- Ta2CaO6 (space group C2/m): DFT-PBEsol Debye temperature from elastic constants 392.8 K
- Au5GeBi2 (space group Cm): DFT (r2SCAN) unscreened Drude plasma frequency ħω_p 4.36 eV, lowest bare plasma energy over all polarisations 4.07 eV, lowest bulk plasmon energy 10.94 eV, plasmonic quality factor −ε1/ε2 at 633 nm 0.27, αs (opaque sample) 32 %, fraction of daylight transmitted by a 10-nm-thick film 15 %
- IrRh2Ni2 (space group R-3m): DFT (r2SCAN) maximum ρλ over the transport axes 9.91 ×10⁻¹⁶ Ω m²
- SrCu3Hf4O12 (space group Im-3): DFT (r2SCAN) distance to the convex hull 52 meV per atom, cohesive energy (E_coh) 6.45 eV atom⁻¹, mass per unit volume 8.42 g/cm3, ΔEf with SOC -2.801 eV atom⁻¹
- CuNb2Si2 (space group C2/m): DFT (r2SCAN) (remark: metallic, and in good metals electrons carry most of the heat) K/μ 1.96, P-wave velocity VP 6.88 km/s, transverse elastic wave velocity vt 3.79 km/s, average speed of sound 4.22 km/s, TD 516 K, minimum lattice thermal conductivity 1.4 W m⁻¹ K⁻¹
- Rh3CaGe2 (space group P6/mmm), uniaxially strained by -3% along [0001]: DFT-PBEsol average volume per atom 17 Å3/atom
- 4H-SiC (space group P63mc), pressurized to 2.5 GPa: DFT (r2SCAN) bulk elastic modulus 237 GPa; vs expt.: SiC (4H, P63mc) at ambient pressure: bulk modulus 220 GPa (300 K, adiabatic, from measured elastic constants)
- SnInSrH (space group P3m1): B3LYP calculated band gap 1.3 eV
- Cu2RhTi (space group I4/mmm), uniaxially strained by +3% along [100]: BLYP average volume per atom 14 Å3/atom
- In7Ag (space group Fm-3m): DFT (r2SCAN) ε1 at 633 nm -42, imaginary dielectric function ε2(633 nm) 15
- ordered Ba1.5Sr0.5HfSe2S2 (space group P1): WC calculated band gap 2.5 eV
- RhLiSe2 (space group R-3m): DFT (LDA) (remark: doubtful) effective mass of electrons 0.61 m₀
- Mg2ScLa (space group Fm-3m): DFT (r2SCAN) (remark: metallic, and in good metals electrons carry most of the heat) K/μ 1.63, P-wave velocity VP 4.60 km/s, transverse elastic wave velocity vt 2.67 km/s, average speed of sound 2.97 km/s, TD 293 K, minimum lattice thermal conductivity 0.61 W m⁻¹ K⁻¹
- (001) RhTi2 surface (space group I4/mmm), film thickness 4.8 Å: hybrid DFT (HSE06) work function 3.7 eV
- Sr2InTaO6 (space group I4/m), electrons: r²SCAN+SOC 600 K Seebeck coefficient when doped to 1e+18 carriers per cubic centimeter -635 μV K⁻¹, 600 K Seebeck coefficient when doped to 1e+19 carriers per cubic centimeter -437 μV K⁻¹, 600 K Seebeck coefficient when doped to 1e+20 carriers per cubic centimeter -250 μV K⁻¹, 600 K Seebeck coefficient when doped to 1e+21 carriers per cubic centimeter -114 μV K⁻¹
- Mg4YBa3 (space group P4/mmm): DFT (r2SCAN) ⟨q_Bader⟩(Ba) 0.87 e, ⟨q_Bader⟩(Y) 0.89 e, ⟨q_Bader⟩(Mg) -0.88 e